DFT results

Hf2N in P42/mnm / r2SCAN, harmonic / highest frequency in the r²SCAN phonon dispersion: 562 cm^-1 / lowest r2SCAN vibrational frequency among modes that double the unit cell (negative for an imaginary mode): 71 cm^-1 / first phonon bandgap edge ratio f_upper/f_lower from r2SCAN (1 when no gap exists): 2.104
brownmillerite Sr2ScGaO5, Ga on the Sc site, in the growth that favours it most / r2SCAN with HSE06 band edges / E_form (EF at midgap): 0.02 eV
TiVO4 in #14 / DFT-HSE06 / maximum absolute site-projected moment within V spheres: 0.77 Bohr magnetons
Pd2ZrIn in Fm-3m / DFT-r2SCAN / average vibrational frequency of the palladium atoms: 89 cm^-1 / average vibrational frequency of the zirconium atoms: 149 cm^-1 / average vibrational frequency of the indium atoms: 125 cm^-1
Cu3Au(111) on top of Sn-terminated CaSnO3(010) (orthorhombic perovskite structure) / r2SCAN+rVV10 (remark: this method failed a lab check: a work of adhesion's change between two substrates) / separation work: 1.44 J/m^2 / work of adhesion (lesser of the work of separation and twice the metal surface energy): 1.44 J/m^2 / contact angle: 97 deg
GeOF2 in #52 / r2SCAN+rVV10 / electric field gradient Vzz at Ge: -3.82 ×10²¹ V/m² / η of the EFG at Ge: 0.96 / modulus of the germanium nuclear quadrupole coupling e²Qq/h: 18.1 MHz / maximum germanium nuclear quadrupole resonance (NQR) frequency: 2.78 MHz / electric field gradient Vzz at O: 11.9 ×10²¹ V/m² / η of the EFG at O: 0.87
Bi3TeBr7 in #156 / DFT-HSE06 / calculated band gap Eg: 2.73 eV
K2NaAu3C6 in #12 / DFT-r2SCAN / εs: 8.5
AgInTeSe in #9 / DFT-r2SCAN / one-dimensional root-mean-square displacement of selenium at 0 K: 4.7 pm / one-dimensional root-mean-square displacement of selenium at 300 K: 14.1 pm / one-dimensional root-mean-square displacement of silver at 0 K: 5.7 pm / one-dimensional root-mean-square displacement of silver at 300 K: 19.9 pm / one-dimensional root-mean-square displacement of indium at 0 K: 4.5 pm / one-dimensional root-mean-square displacement of indium at 300 K: 13.7 pm
Fd-3m Si(111) on I41/a NbO2(101) / r2SCAN+rVV10 / shortest interatomic distance across the interface: 1.70 Å
La3ZnGaSe7 in #173, Se vacancy, site 6c at 0.09 0.57 0.73, in the growth that favours it most / r2SCAN+rVV10 with HSE06 band edges (remark: further charges may be stable) / E_form (EF at midgap): 1.76 eV
VMn3Co4 in #139 / DFT-r2SCAN / magnetization M: 1.74 Bohr magnetons per atom
SnPO3F in P21/c, Cl on O's site, site 4e at 0.24 0.58 0.98 / DFT-HSE06 / E(+/−) - E_VBM: 2.72 eV / E_CBM - E(+/−): 1.73 eV
tetragonal CdAs2(100) on a hexagonal BaAgSb(11-20) substrate, coincidence cell 2 / r2SCAN+rVV10 / ideal work of separation (W_sep): 1.24 J/m^2 / shortest interatomic distance across the interface: 2.59 Å / interfacial dipole shift: 0.921 eV
LiMg2RuH7 in P63/mmc, Al on Mg's site, in equilibrium with the phases into which the crystal would decompose / r2SCAN with HSE06 band edges / E_form (EF at midgap): 1.21 eV
Gd5Au2Sb in #140 / DFT-r2SCAN / ρλ figure of merit along the worst transport axis: 38.4 ×10⁻¹⁶ Ω m² / transport spin polarisation: 2 %